Simulation summary

Q: What does r2SCANh give for wakefieldite (VYO4)?
A: The cell volume is 317.0 Å³ and the number of atoms in the cell is 24.

Q: What does r2SCAN give for WNbB2 (Amm2)?
A: The cell volume is 86.67 Å³, the number of atoms in the cell is 8 and the volume per atom is 10.83 Å³.

Task: estimate the PBEsol result for NbTiC2 (P4/mmm).
Answer: cell volume 41.99 Å³ and number of atoms in the cell 4

Task: estimate the SevenNet-0 (machine-learned potential) result for monoclinic BiBaO3 (C2/m).
Answer: cell volume (Z = 4) 344.6 Å³

Task: estimate the mBEEF result for Al4Si (I4/m).
Answer: cell volume (10 atoms) 155.1 Å³

Task: estimate the r2SCAN result for PbCs2F2I4 (I4/mmm).
Answer: cell volume 750.8 Å³ and number of atoms in the cell 18

Task: estimate the PBE result for Cr2MnCN2 (P3m1).
Answer: cell volume 48.06 Å³ and number of formula units Z 1

Q: What does r2SCAN+D3(BJ) give for BaAuIn3 (I4mm)?
A: The cell volume (10 atoms) is 273.4 Å³.

Task: estimate the PET-OMat-S (machine-learned potential) result for AuRhCs4C4 (P-3m1).
Answer: cell volume 303.0 Å³ and number of atoms in the cell 10

Q: What does r2SCAN+rVV10 give for CuBaAs (P-6m2)?
A: The cell volume is 73.80 Å³ and the number of atoms in the cell is 3.

Task: estimate the PET-OMAD-S+D3(BJ) (machine-learned potential) result for ZnMg3O4 (P4/mmm).
Answer: cell volume (8 atoms) 73.96 Å³ and volume per atom 9.245 Å³

Q: What does r2SCAN+rVV10 give for Ta3TiW2C3 (P3m1)?
A: The cell volume is 118.3 Å³ and the number of formula units Z is 1.

Q: What does r2SCAN give for BaRuO4 (I41/a)?
A: The cell volume is 400.6 Å³ and the number of atoms in the cell is 24.

Q: What does PBEsol give for rock-salt CrN (Fm-3m) (remark: not the ground state)?
A: The cell volume (Z = 4) is 66.65 Å³.

Task: estimate the r2SCAN result for NaGeNbO5 (C2/c).
Answer: cell volume (32 atoms) 411.2 Å³ and volume per atom 12.85 Å³

Q: What does r2SCAN give for Mg7CaSe8 (F-43m)?
A: The cell volume (64 atoms) is 1745 Å³.